- AlMgYS$_4$ [No. 74]: r2SCAN shifted to the HSE06 gap refractive index at 589 nm for light polarized along a 2.40, refractive index for 589 nm light polarised parallel to the b-axis 2.41, refractive index for 589 nm light polarised parallel to the c-axis 2.39
- AuBi$_3$O$_6$ [No. 10]: r2SCAN shifted to the HSE06 gap refractive index at 589 nm in a direction 33° from the a axis 2.44, refractive index for 589 nm light polarised parallel to the b-axis 2.61, index of refraction at 589 nm for light polarized 23° from the c-axis 2.64